Calculated properties

1. Rb₂LiTlTe₂ (Ibam): r2SCAN+rVV10 energy above hull 46 meV/atom, cohesive energy 2.75 eV/atom, density 4.83 g/cm³, formation energy with spin-orbit coupling -0.962 eV/atom
2. Ni₆MnO₈ (Cmmm): r2SCAN+U shear modulus 93 GPa, Young's modulus 237 GPa